Formula  Symmetry  Functional  Cell volume V (hexagonal axes, 6 atoms) [Å³]
WPt  R$\bar{3}$m, #166  DFT (PBEsol)  91.28